Computed values

1. Sr15Ti16N32 (space group P4mm): PBEsol formation energy -1.42 eV per atom
2. MnP-type ZrTe (space group Pnma): r²SCAN-L (remark: doubtful: it includes the strain energy of another functional's geometry) formation energy -0.95 eV per atom
3. POBr2F (space group Pnma): HSE06+D3 formation energy -1.38 eV per atom
4. Ti(SO4)2 (space group R3): r²SCAN formation energy -1.86 eV per atom